Computed values

HSE06 + SOC predicts that holes in Sr3CaSn4O12 (Pm) has a Seebeck coefficient at 300 K (doping 1e+18 per cm³) of 680 μV/K, a Seebeck coefficient at 300 K (doping 1e+19 per cm³) of 482 μV/K, a Seebeck coefficient at 300 K (doping 1e+20 per cm³) of 290 μV/K and a Seebeck coefficient at 300 K (doping 1e+21 per cm³) of 125 μV/K.
r²SCAN gives amorphous Hf49Ta32Lu19 oxide (remark: a learned potential made the glass) a static dielectric constant of 18.1.